First-principles data

## SrMn3(PO4)3 in Imma
r2SCAN+U shifted to the HSE06 gap results
computed onset above band gap: 0.00 eV
onset of direct absorption at 10 per μm: 2.10 eV
efficiency of an ideal solar cell 0.5 μm thick by direct absorption: 27.8 %

## TlCeCdBr6 in P-31c
r2SCAN+U results
magnetisation: 0.035 T

## BeB2N2 in R-3m
r²SCAN results
net moment: 0.00 μB/atom

## HfCo2Al in P4/mmm
PBEsol+DMFT results
largest lasting moment of a d shell in the paramagnet: 0.299 μB
largest instantaneous moment of a d shell: 1.414 μB
mass enhancement of the quasiparticles: 1.563